W substituting for Zr in Hf3ZrRh2 (space group P4mm) (1 in 4) was studied in DFT (r2SCAN), where its density of states within about 0.4 eV of the Fermi level equals 0.660 states/eV per atom.
Pd10CdGaAs2 (space group Pmmm) was studied in DFT (r2SCAN) (remark: doubtful: the average over energy may be far from the value at the Fermi level itself, and can even change the other way), where its density of states within about 0.4 eV of the Fermi level equals 0.296 states/eV per atom.
Within DFT (r2SCAN), TaNb3B3C (space group Cm) is found to have a density of states within about 0.4 eV of the Fermi level of 0.311 states/eV per atom and a highest zone-centre vibration of the computed cell of 635.1 cm⁻¹.
Sn2Pt3S3Se7 (space group P3m1, trigonal) was studied in DFT (LDA), where its density of states within about 0.4 eV of the Fermi level equals 0.197 states/eV per atom.